{"compound": "CsAgCl3", "space_group": "I4/mmm, tetragonal", "method": "GGA-PBE", "unit-cell volume [Å³]": 603.2, "number of atoms in the cell": 20}
{"compound": "ordered TiSi0.75Ge0.25", "space_group": "P2/m, monoclinic", "method": "PET-MAD-S 1.6 (machine-learned potential)", "unit-cell volume (8 atoms) [Å³]": 118.9}
{"compound": "orthorhombic strontium plumbate", "space_group": "Pnma, orthorhombic", "method": "revTPSS", "unit-cell volume [Å³]": 299.8, "number of atoms in the cell": 20}
{"compound": "NdFe2Ge2", "space_group": "I4/mmm, tetragonal", "method": "r²SCAN", "unit-cell volume [Å³]": 175.6, "number of formula units Z": 2}
{"compound": "lanthanum vanadate (LaVO4)", "space_group": "Cmcm, orthorhombic", "method": "r²SCAN", "unit-cell volume (Z = 4) [Å³]": 360.7, "volume per atom [Å³]": 15.03}
{"compound": "ZrNi2Cu", "space_group": "I4/mmm, tetragonal", "method": "r²SCAN", "unit-cell volume (8 atoms) [Å³]": 106.2}
{"compound": "TaSSe", "space_group": "P6_3mc, hexagonal", "method": "PBE+D3(BJ)", "unit-cell volume [Å³]": 118.2, "number of atoms in the cell": 6, "volume per atom [Å³]": 19.70}
{"compound": "VWO2", "space_group": "R-3m, rhombohedral", "method": "GGA-PBEsol", "unit-cell volume (hexagonal axes) [Å³]": 125.7, "number of atoms in the cell": 12, "volume per atom [Å³]": 10.48}